DFT results

InVO4 (space group C2/m) was studied in r2SCAN meta-GGA, where its unit-cell volume equals 299.0 Å³ and its number of formula units Z equals 4.

Within r2SCAN meta-GGA, orthorhombic Sr2InSi2 (space group Cmmm) is found to have a unit-cell volume (Z = 2) of 273.6 Å³.